Calculated properties

Compound & Symmetry & Method & Resistivity × MFP, worst axis [×10⁻¹⁶ Ω m²] \\
\hline
Ag2GeTe4 & I-42m, no. 121 & r²SCAN+rVV10 & 24.1 \\